Calculated properties

With DFT-PBE, we obtain for H in Cu with 1000 ppm Ti at 455 °C a migration barrier of 0.355 eV and a binding energy to the trapping centre of 0.177 eV.
Calculations on H in the W matrix with 20000 ppm Ta solute at a temperature of 500 °C with LDA yield a migration barrier of 0.152 eV, a binding energy to the trapping centre of 0.0925 eV, a decimal logarithm of the apparent diffusion coefficient in square metres per second of -8.052 and a log10 permeability (mol/m/s/Pa^0.5) of -12.85.
With LDA, we obtain for H dissolved in Pd with a vacancy fraction of 8 ppm under +1.2 GPa at T = 135 °C (remark: positive pressure is hydrostatic tension) a migration barrier of 0.313 eV, a binding energy to the trapping centre of 0.197 eV, a decimal logarithm of the effective Sieverts solubility in mol·m⁻³·Pa^(−1/2) of 5.19 and a log10 permeability (mol/m/s/Pa^0.5) of -5.142.